[LDA] CdCl2-type manganese dichloride: Mn spin moment = 4.17 μB